Simulation summary

| crystal | case | theory | remark | result |
|---|---|---|---|---|
| barylite-1O (BaBe₂Si₂O₇) | K-on-Ba substitution (K_Ba) | HSE | further charges may be stable | (0/1-) CTL above the VBM 0.72 eV; (0/1-) CTL below the CBM 6.92 eV |
| zincblende gallium arsenide | O–Sn complex (O_As–Sn_Ga) | r²SCAN | - | complex binding energy (> 0 is attractive) for (O_As–Sn_Ga)²⁺ from O_As¹⁺ + Sn_Ga¹⁺ -0.29 eV |